First-principles data

Compound & Symmetry & System & Theory & Remark & Formation energy with the Fermi level at midgap [eV] \\
\hline
gray selenium & - & Br on a lattice site, defect formation energy minimized over growth conditions & r2SCAN+rVV10 with HSE06 band edges & - & 1.77 \\
GeTe2O6 & No. 14 & Cl replacing O, 4e (0.19, 0.09, 0.24), under optimal growth conditions for forming this defect & r2SCAN with HSE06 band edges & - & 1.77 \\
KH4F5 & No. 88 & K vacancy defect, defect formation energy minimized over growth conditions & r2SCAN with HSE06 band edges & further charges may be stable & -0.10 \\
ordered AgInSe1.5S0.5 & No. 5 & Sr replacing Ag, defect formation energy minimized over growth conditions & r2SCAN+rVV10 with HSE06 band edges & - & 1.13 \\
CdAg2SiTeSe3 & No. 8 & P replacing Si, defect formation energy minimized over growth conditions & r2SCAN+rVV10 with HSE06 band edges & further charges may be stable & 0.82 \\
ScGeSbO6 & No. 102 & Ge antisite on the Sb site, defect formation energy minimized over growth conditions & r2SCAN with HSE06 band edges & further charges may be stable & 1.08 \\
high-temperature germanium diselenide & - & Ga replacing Ge, 4e (0.33, 0.69, 0.23), under optimal growth conditions for forming this defect & r2SCAN+rVV10 with HSE06 band edges & - & 0.27 \\
LiBeP & P4/nmm & interstitial P, in the growth that favours it most & r2SCAN with HSE06 band edges & - & 3.34 \\